When BaLaCoTaO6 in Cm is calculated with r2SCAN+U, the nearest neighbours (Ta–O) is 1.95 Å, the nearest neighbours (Co–O) is 2.10 Å, the nearest neighbours (La–O) is 2.43 Å and the nearest neighbours (Ba–O) is 2.61 Å.